Computed values

Zr3NbMoMnGe3 (Imm2) by r2SCAN → maximum on-site magnetic moment 3.69 μB, magnetization 0.01 T, spin polarization ratio at the Fermi energy (absolute value) 7 %, energy advantage of parallel spin alignment over the best alternative arrangement -38 meV per magnetic atom
BO$_6$TaTi (P-42$_1$m) by HSE06 → theoretical minimum direct energy gap 3.60 eV, theoretical band gap with SOC 3.39 eV
Ge$_3$Sn (P-4m2), +0.5% isotropic strain within the (001) plane by PBEsol → near-Fermi-level density of states (DOS, window half-width ≈ 0.2 eV) 0.063 states/eV per atom, energy difference ΔE with respect to the unstrained lattice 0.348 meV atom⁻¹, mean in-plane normal stress in the tension-positive convention 0.483 GPa
Ca$_5$P$_8$ (C2/m), phosphorus-site oxygen, crystallographic site 4i, (x, y, z) = (0.28, 0, 0.74) by r2SCAN with HSE06 band edges → (−/+) transition level above the valence band 1.32 eV, (−/+) transition level below the conduction band 0.56 eV